- GaNb (Cmcm): HSEsol unit cell volume (8 atoms) 128.2 Å³
- Al3As3B5N5 (P3m1): DFT (PBEsol) cell volume 171.8 Å³, number of formula units Z 1
- TaCuAl (Imma): MACE-MPA-0 (machine-learned potential) unit cell volume 173.3 Å³, number of formula units Z 4
- IOTm (P4/nmm): DFT (PBE) volume of the conventional unit cell 156.2 Å³, number of atoms in the cell 6
- BiNi3O6 (Pnma): r2SCAN+U+rVV10 unit-cell volume (80 atoms) 835.2 Å³
- CuAl2-type AgIn2: revPBE cell volume V 288.9 Å³, number of atoms in the cell 12
- B1 IK: PBE+D3 unit cell volume 343.8 Å³, number of formula units Z 4, volume per atom 42.97 Å³
- Ba3Ho2O6 (R-3c): hybrid DFT (HSE06) volume of the unit cell (hexagonal axes) 1168 Å³, number of formula units Z 6